Computed values

## HfHSeI (space group R3m)
DFT-HSE06 results
calculated least direct gap: 2.95 eV
calculated band gap with spin-orbit coupling: 2.33 eV
calculated least direct gap with spin-orbit coupling: 2.76 eV

## SiSb (space group P63/mmc), no spin
DFT-r2SCAN results
density: 4.16 g/cm³
cohesive energy: 3.49 eV/atom

## AgV2(P2O7)2 (space group P-1)
r2SCAN+U results
field gradient Vzz (Ag): -11.1 ×10²¹ V/m²
field gradient's asymmetry (Ag): 0.61

## Cu6RhF12 (space group R-3)
r2SCAN+U results
states at the Fermi level per eV per atom of its element (Cu 3d): 1.10
states at the Fermi level per eV per atom of its element (Rh 4d): 0.21
states at the Fermi level per eV per atom of its element (F 2p): 0.092

## Rb2Ni3S4 (space group P63/mmc)
DFT-HSE06 results
calculated band gap: 2.3 eV

## CSi3 (space group Cm)
PET-MAD-S 1.6 (machine-learned potential) results
lowest optical phonon at the zone centre (negative if imaginary): 153.1 cm⁻¹

## strontium hexafluoroplumbate (SrPbF6) (space group R-3), on the lattice of SrSnF6
DFT-HSE06 results
lowest optical phonon at the zone centre (negative if imaginary): 45.41 cm⁻¹

## TaSi4C5 (space group P3m1)
r2SCAN+SOC results
calculated band gap: 0.0 eV

## C8H24F6N7NiP (space group P-1)
r2SCAN+rVV10 results
bulk over shear modulus: 1.70
longitudinal sound speed: 4.09 km/s
transverse sound speed: 2.35 km/s
mean sound speed: 2.61 km/s
Debye temperature: 387 K
minimum lattice thermal conductivity: 1.2 W/(m K)

## Cs6TeI2Br2 (space group C2/m)
r2SCAN+rVV10 results
field gradient Vzz (Br): 0.99 ×10²¹ V/m²
field gradient's asymmetry (Br): 0.65
quadrupole coupling size (Br): 7.40 MHz
highest NQR line (Br): 3.95 MHz

## amorphous Ge50As12Te38
r2SCAN+rVV10 results
remark: a learned potential made the glass
density: 5.39 g/cm³

## Y4Ni3MnO12 (space group P-1)
DFT-HSE06 results
calculated least direct gap: 1.53 eV

## tetragonal double perovskite barium yttrium tantalate, antisite Y on the Ba sublattice
r2SCAN with HSE06 band edges results
remark: further charges may be stable
emission width at 300 K (hole capture at charge 0): 0.63 eV

## ZnO (11-20) contacted by Pd7Se2 (001)
r2SCAN+rVV10 with HSE06 band edges results
remark: this method failed a lab check: a barrier's change between two metals on one substrate
electron barrier: 0.601 eV
hole barrier: 1.92 eV

## LaMnGeO5 (space group P-1)
DFT-HSE06 results
sizes of the largest moments within atomic spheres (Mn): 3.30 μB

## CdInPSe (space group R3m), Cd vacancy defect
r2SCAN+rVV10 with HSE06 band edges results
remark: further charges may be stable
transition level above valence band (-1/-2): 0.94 eV
transition level below conduction band (-1/-2): 0.43 eV